Calculated properties

magnesium dicarbide (P42/mnm, No. 136); MS2; cell volume V: 75.45 Å³; number of formula units Z: 2
SnSi3Se8 (C2, No. 5); MACE-MPA-0 (machine-learned potential); unit cell volume: 694.5 Å³; number of formula units Z: 2; volume per atom: 28.94 Å³
Hf3Co2Si2Ge (Cmc21, No. 36); r2SCAN; volume of the unit cell (32 atoms): 487.9 Å³; volume per atom: 15.25 Å³
Sc-Mg compound Sc2Mg (Cmcm, No. 63); r2SCAN; unit cell volume: 286.4 Å³; number of formula units Z: 4
lanthanum ruthenium phosphide (LaRu4P4) (P4/mmm, No. 123); r2SCAN; cell volume: 161.2 Å³; number of formula units Z: 1
Cr-Zn compound Cr4Zn (I4/m, No. 87); MACE-MPA-0 (machine-learned potential); volume of the conventional unit cell: 123.0 Å³; number of formula units Z: 2; volume per atom: 12.30 Å³
Li-Ba-Ca compound Li2Ba2Ca (I4/mmm, No. 139); r2SCAN; unit cell volume: 436.1 Å³; number of formula units Z: 2
GaSb2Se (R3m, No. 160); SevenNet-l3i5 (machine-learned potential); volume of the unit cell (hexagonal axes, Z = 3): 333.6 Å³